Calculated properties

Q: What does PET-OMat-S (machine-learned potential) give for tetragonal Sc8SiC5 (I-4, #82)?
A: The unit cell volume is 440.8 Å³ and the number of atoms in the cell is 28.

Q: What does PET-OMat-S (machine-learned potential) give for Fe3Si (Pm-3n)?
A: The unit cell volume (8 atoms) is 90.88 Å³ and the volume per atom is 11.36 Å³.

Q: What does DFT-r2SCAN give for orthorhombic CoAuSn8 (C222, #21)?
A: The unit cell volume is 472.2 Å³ and the number of formula units Z is 2.

Q: What does DFT-PBE give for GaAl3PAs3 (R3m)?
A: The unit cell volume (hexagonal axes) is 549.2 Å³, the number of atoms in the cell is 24 and the volume per atom is 22.88 Å³.

Q: What does HSE12s+SOC give for hexagonal Ta4Nb3 (P6/mmm, #191)?
A: The unit cell volume (7 atoms) is 128.6 Å³.

Q: What does GFN1-xTB (tight binding) give for trigonal SnMo3S2Se6 (P3m1, #156) (remark: doubtful: it relaxed to a cell whose proportions differ from the given one's by over 8%)?
A: The unit cell volume is 231.3 Å³ and the number of formula units Z is 1.

Q: What does MACE-MPA-0 (machine-learned potential) give for monoclinic Rb2CaThTe4 (P2/m, #10)?
A: The unit cell volume is 322.7 Å³ and the number of formula units Z is 1.

Q: What does DFT-PBEsol give for hexagonal PbHCl (P63/mmc, #194) (remark: doubtful)?
A: The unit cell volume is 113.9 Å³, the number of formula units Z is 2 and the volume per atom is 18.99 Å³.

Task: estimate the DFT-PBE result for cubic Ho6Ni6P17 (I-43m, #217).
Answer: unit cell volume (58 atoms) 972.1 Å³ and volume per atom 16.76 Å³

Q: What does DFT-PBE give for tetragonal MnRh2N (I4/mmm, #139)?
A: The unit cell volume (Z = 2) is 93.76 Å³.

Task: estimate the DFT-PBEsol result for orthorhombic Cu3TaSe2Te2 (Cmm2, #35).
Answer: unit cell volume (Z = 2) 376.6 Å³ and volume per atom 23.53 Å³

Task: estimate the DFT-PBEsol result for hexagonal Zr2OS (P63/mmc, #194).
Answer: unit cell volume 113.9 Å³ and number of formula units Z 2

Task: estimate the r2SCAN+U result for monoclinic CaLaCrVO6 (Pc, #7).
Answer: unit cell volume (20 atoms) 226.2 Å³ and volume per atom 11.31 Å³

Q: What does DFT (LDA) give for rhombohedral Zr3O (R-3c, #167)?
A: The unit cell volume (hexagonal axes) is 410.4 Å³ and the number of formula units Z is 6.

Task: estimate the GFN1-xTB (tight binding) result for orthorhombic HfTi3O8 (Immm, #71).
Answer: unit cell volume (24 atoms) 233.0 Å³

Q: What does DFT-PBE give for EuPdPtAs2 (P4/nmm)?
A: The unit cell volume (Z = 2) is 199.1 Å³ and the volume per atom is 19.91 Å³.